Formula	Symmetry	System	Functional	Isomer shift (IS) at the Sn site relative to CaSnO<sub>3</sub> or SnO<sub>2</sub> [mm/s]	Quadrupole splitting ΔE<sub>Q</sub> of Sn [mm/s]	V<sub>zz</sub> at the Sn nucleus [×10²¹ V/m²]	tin electric field gradient (EFG) asymmetry parameter
CaInGaSn	Pmmm	119Sn Mössbauer spectrum	r²SCAN	2.34	-1.23	14.6	0.24